First-principles data

formula	space group	theory	remark	result
LiAgMn2TiSe6	P312	r²SCAN	another spin order may be lower	total magnetic moment 8.00 μB per formula unit
TbAg2Si2	I4/mmm	PBEsol	other calculations of this phase find no net moment	total spin moment per formula unit 5.87 μB
GaMoSbSe5	C2	r2SCAN+rVV10	-	magnetic moment 0.00 μB/formula unit
V4Mo2C5	C2/m	r²SCAN	-	total magnetic moment 0.00 μB per formula unit
TlBH4	F-43m	r²SCAN	-	total magnetic moment per formula unit 0.00 μB
TiV2NbO8	P2/m	PBEsol	another spin order may be lower	total magnetic moment per formula unit 2.96 μB
Mn5Co6Ga	Cmmm	HSE06	doubtful: the cell isn't fully relaxed	magnetic moment 29.19 μB per formula unit
dolomite-type MgSn(BO3)2	-	r2SCAN+rVV10	-	magnetic moment 0.00 μB/formula unit
LuAgOTe	P4bm	r2SCAN+D4	-	total magnetic moment 0.00 μB per formula unit
Sc2HCl	P3m1	r²SCAN	-	total spin moment 0.00 μB per formula unit
Mg12SbTe10I	P-42m	r2SCAN+rVV10	-	magnetic moment 0.00 μB per formula unit
orthorhombic perovskite SrHfO3	Pnma	HSE06	-	total magnetic moment 0.00 μB/formula unit
Ba2CuSi	Amm2	r²SCAN	-	total magnetic moment 0.00 μB per formula unit
K2BaTe2	P4/nmm	r2SCAN+rVV10	-	net moment 0.00 μB/formula unit
Ni12AlAgCu2	P-1	PBEsol	doubtful: it relaxed to a cell whose proportions differ from the given one's by over 8%; another spin order may be lower	magnetic moment 4.79 μB/formula unit
antifluorite K2Se	Fm-3m	r2SCAN+rVV10	-	total spin moment 0.00 μB per formula unit
KCrOsO6	P312	PBEsol	doubtful: two programs disagree under PBEsol; other calculations of this phase find no net moment	total magnetic moment per formula unit 1.39 μB
SmPdAu2	Pmn21	r²SCAN	4f moments left out	magnetic moment per formula unit 0.00 μB
Li4TaNb3O12	R3	HSE06	-	net magnetic moment 0.00 μB/formula unit
Fe3Co7	Cmmm	r²SCAN	-	magnetic moment per formula unit 22.02 μB
RbOH	Cmc21	r²SCAN	-	total spin moment per formula unit 0.00 μB
BeNb2O4	Pmc21	PBE	-	total magnetic moment 0.00 μB/formula unit
Ca3Cu2P2S	P63/mmc	r2SCAN+rVV10	-	total magnetic moment 0.00 μB/formula unit
Co2Pt2Ni3	Cm	r²SCAN	another spin order may be lower	magnetic moment per formula unit 6.97 μB